As measured, WP (Pnma) has a superconducting temperature of 1.01 K (B31). orthorhombic WP was studied in anisotropic Eliashberg theory in PBEsol, where its superconducting temperature by anisotropic Eliashberg theory equals 0.7 K.

CaSiH (space group R-3m) was studied in anisotropic Eliashberg theory in PBEsol, where its superconducting temperature by anisotropic Eliashberg theory equals 0.0 K.

KRh2P2 (space group I4/mmm) was studied in anisotropic Eliashberg theory in PBEsol, where its superconducting temperature by anisotropic Eliashberg theory equals 0.0 K.